Compound & Symmetry & Case & Method & Remark & Result & expt. \\
\hline
Mn$_{5}$Pd$_{4}$Au & P4/mmm & - & DFT (r2SCAN) & - & average Mn Bader charge 0.80 e; average Pd Bader charge -0.79 e; average Au Bader charge -0.82 e & - \\
AuZn/Ge(100) contact & - & - & DFT (r2SCAN) & - & interfacial energy 0.77 J/m2 & - \\
Ca$_{3}$RhSn & Fmmm & - & DFT (r2SCAN) & - & bulk elastic modulus 44 GPa & - \\
Rb3Cu2Br2Cl5 & I4/mmm & - & hybrid DFT (HSE06) & - & theoretical minimum vertical gap between the valence and conduction bands 1.46 eV & - \\
ScHf$_{3}$S$_{6}$ & C2/m & - & r²SCAN+rVV10 & - & enthalpy of formation -1.90 eV per atom & - \\
gamma-MnS & P6$_{3}$mc & under 1.5 GPa pressure & hybrid DFT (HSE06) & not the ground state & highest spin moment of any atom 4.505 Bohr magnetons & MnS (wurtzite, P63mc) at ambient pressure: ordered moment = 5 μB (for Mn) \\
CaPd2Ge2 & P4/nmm & - & DFT (r2SCAN) & - & nearest-neighbour Pd–Ge distance 2.47 Å; nearest-neighbour Ca–Pd distance 3.24 Å & - \\
KSrVO4 & Pnma & - & r²SCAN shifted to the HSE06 gap & - & a-axis refractive index at 589 nm 1.89; real part of the refractive index for E ∥ b at 589 nm 1.87; refractive index n in the crystallographic c direction at λ = 589 nm 1.88 & - \\